Ag₂ScGaS₄ in I4̄ by HSE06 => calculated band gap Eg 3.0 eV
Ga4AsP3 in P-43m by r2SCAN => net spin moment 0.0 Bohr magnetons per atom
BaAuF4 in I4/mcm by r2SCAN => energy above the ground-state hull 71 meV atom⁻¹, cohesive energy (E_coh) 4.11 eV/atom, crystallographic density Dx 6.27 g/cm3, ΔEf with SOC -2.611 eV/atom
Ba₆Tc₂N₆O in R3̄ by r2SCAN => elastic constant C33 72.05 GPa, elastic constant C44 20.39 GPa, νH 0.284, longitudinal wave velocity of the polycrystalline aggregate 3.958 km/s, speed of sound (shear waves, polycrystal) 2.173 km/s, Debye temperature from elastic constants 257.1 K
LuPaO₄ in P4/mmm by r2SCAN => volume per atom 13 A^3/atom
BaCaVO(PO4)2 in P21/c, at 300 K by r²SCAN+U => heat-carrier mean free path (median) 13 nm, median phonon group velocity (heat-carrying modes) 2.6 km/s, median τph (heat carriers) 4.7 ps
CmIr3P in I4mm by r2SCAN => L* value 78, CIE 1976 a* coordinate 1, CIE 1976 b* coordinate 2, chroma (C*ab) 2
Li₈N₂Te in I4₁md, nitrogen-site carbon by r²SCAN with HSE06 band edges => emission bandwidth at room temperature for hole capture by a center of charge -1 0.49 eV
Pt4TeS3 in Pm by rVV10 => lowest zone-centre optic mode frequency (negative when imaginary) 41.94 cm-1
LaZnF₅ in C2/c by r2SCAN => F_vib(50 K) 41 meV atom⁻¹, F_vib(100 K) 38 meV atom⁻¹, F_vib(200 K) 21 meV atom⁻¹, F_vib(298 K) -5 meV atom⁻¹, F_vib(600 K) -126 meV atom⁻¹, F_vib(1000 K) -344 meV atom⁻¹
Ba₄GaSi₃ in Pmm2 by r2SCAN (remark: metallic, and in good metals electrons carry most of the heat) => ratio of bulk modulus to shear modulus 1.59, longitudinal sound velocity 3.59 km/s, transverse sound velocity 2.10 km/s, Debye-averaged speed of sound 2.33 km/s, TD 217 K, minimum lattice thermal conductivity κ_min 0.42 W/m-K
Ac2AgIn3 in Cm by r2SCAN => main component Vzz of the EFG tensor at Ag 4.23 ×10²¹ V/m², electric field gradient asymmetry η at the silver nucleus 0.56
Ag3InGa2 in Pmmn by r2SCAN => width of the hyperbolic region 0.00 eV, average interband contribution to Im(ε) in the 800–2500 nm range 50
Ga₅PAs₄ in Imm2, (100) surface plane, 6.0 Å thick layer by LDA (remark: doubtful: it includes the strain energy of another functional's geometry) => surface energy 0.9 J m-2
LiFe₂GaRh₂O₈ in P2₁2₁2₁ by r²SCAN+U => largest atomic magnetic moment 3.92 μB, μ_0M_s 0.00 T, ferromagnetic stabilization energy relative to the lowest competing magnetic order -108 meV per magnetic atom
CaRh₄Sn₆ in I4̄2m, Sn-119 Moessbauer spectrometry by r2SCAN => ⟨δ⟩ relative to CaSnO₃ or SnO₂ 1.90 mm/s